Computed values

CdHg3O4 (space group Pm, #6), +2% biaxial strain in the (010) plane; HSE06+D3(BJ) (remark: without LO-TO splitting); highest zone-center phonon: 604 cm-1
TiSn6F16 (space group C2/c); r²SCAN+rVV10; electrons per atom (filled shells, F 2p): 5.6; band centre from the valence band top (filled shells, F 2p): -4.19 eV